Simulation summary

crystal	space group	observed	method	result
C<sub>6</sub>H<sub>9</sub>N<sub>5</sub>Pd	P-1	-	r2SCAN+rVV10	energy above hull 143 meV/atom; cohesive energy 4.64 eV/atom; density 2.14 g/cm³
beta-copper mercury iodide	I-42m	density 6.116 g/cm³ (tetragonal (red))	r2SCAN+rVV10	energy above hull 5 meV/atom; cohesive energy 2.36 eV/atom; density 6.18 g/cm³; formation energy with spin-orbit coupling -0.239 eV/atom